compound & functional & remark & result \\
\hline
Zr3Mo/a-Al2O3 & r2SCAN & a learned potential made the glass & vacuum work function of the separated metal slab 3.42 eV; unrelaxed W_ad 3.08 J/m2 \\
crystalline W3NbC4 on amorphous ZrO2 with 4.5 O/nm² between them & r2SCAN & a learned potential made the glass & vacuum work function of the separated metal slab 5.379 eV \\